Nb5Mn3 in P4/mmm was studied in r²SCAN, where its density of electronic states g(E) within roughly 0.2 eV on either side of the Fermi level equals 0.457 states/eV per atom.
Pt5GeP in P4/mmm was studied in r²SCAN, where its volume equals 15.3 Å³/atom.
the silver cobalt fluoride Ag2CoF6 in P2_1/c was studied in HSE, where its calculated minimum direct band gap equals 0.83 eV.
the indium gallium arsenide InGa7As8 in F-43m was studied in r²SCAN, where its dE_g/dP equals 99.7 meV/GPa, its calculated band gap volume deformation potential equals -6.97 eV and its bulk modulus −V(∂P/∂V) equals 69.9 GPa.
Within r²SCAN+U shifted to the HSE06 gap, BaCrAsO6 in P312 is found to have a zero-frequency electronic refractive index of 2.12, a clamped-ion dielectric permittivity ε(∞) of 4.49, a 589 nm refractive index of 2.25, a birefringence in the long-wavelength limit of 0.108, a refractive-index anisotropy at 589 nm of 0.157 and an E_onset (direct absorption, α = 1/μm) of 2.69 eV.
YLuBiSbO8 in C2 was studied in GGA-PBEsol, where its calculated Eg equals 1.05 eV.
Within r²SCAN+U, Mn2AlO2F3 in Cm is found to have a volumetric mass density of 3.96 g/cm³ and an E_hull (compound itself excluded from the hull) of 69 meV/atom.
amorphous tin zinc gallium oxide (Sn0.61Zn0.24Ga0.15O1.685) was studied in r²SCAN+rVV10 (remark: a learned potential made the glass), where its gravimetric density equals 6.224 g/cm³, its E equals 120.946 GPa, its mean cationic coordination number ⟨CN⟩ equals 5.351, its average bond length d_avg equals 2.028 Å and its energy of formation ΔEf equals -1.753 eV/atom.